Simulation summary

Bi$_3$ScSe$_3$Te$_3$ [R3m, #160] by PET-MAD-S 1.6+D3(BJ) (machine-learned potential) → cell volume (hexagonal axes, Z = 3) 915.3 Å³, volume per atom 30.51 Å³
Ti$_6$MnSn$_2$ [P-62m, #189] by r²SCAN → cell volume 158.8 Å³, number of formula units Z 1
Mn$_4$Fe$_2$Si$_5$Ge [Imm2, #44] by SevenNet-0 (machine-learned potential) → cell volume 333.6 Å³, number of formula units Z 2, volume per atom 13.90 Å³
RuPb [Pm-3m, #221] by DFT-LDA → cell volume 34.64 Å³, number of atoms in the cell 2
FeGa$_2$Te$_4$ [P-42m, #111] by SevenNet-0 (machine-learned potential) (remark: not the ground state) → cell volume (7 atoms) 219.5 Å³, volume per atom 31.35 Å³
Li$_{10}$Ti$_3$Si$_2$O$_{15}$ [Cmc2$_1$, #36] by r²SCAN → cell volume 1262 Å³, number of atoms in the cell 120
Nb$_2$Ru$_3$Co [R-3m, #166] by r²SCAN → cell volume (hexagonal axes) 263.8 Å³, number of formula units Z 3, volume per atom 14.66 Å³
antifluorite sodium telluride by r²SCAN → cell volume 385.8 Å³, number of formula units Z 4, volume per atom 32.15 Å³
monoclinic Ag₄VOsO₆ [C2] by PBE+U → cell volume (Z = 2) 338.9 Å³
thallium orthosilicate [I-4, #82] by r²SCAN → cell volume (Z = 2) 399.4 Å³
Ge$_4$Te$_3$Se [Pm-3m, #221] by GGA-PBEsol → cell volume 197.1 Å³, number of formula units Z 1
In$_2$SnSe$_4$ [C2/m, #12] by BLYP → cell volume (Z = 2) 435.2 Å³
SnP3O9 [P312] by r²SCAN → cell volume (Z = 2) 424.8 Å³
Co$_4$Ni$_6$CuAg [I4/mmm, #139] by GGA-PBEsol → cell volume 263.8 Å³, number of formula units Z 2
Sr$_3$Ti$_2$PbO$_9$ [P-3m1, #164] by CAM-B3LYP → cell volume (Z = 1) 192.0 Å³, volume per atom 12.80 Å³
Rb$_2$K$_2$ZnP$_2$ [R-3m, #166] by PET-OMat-S (machine-learned potential) → cell volume (hexagonal axes, Z = 3) 780.7 Å³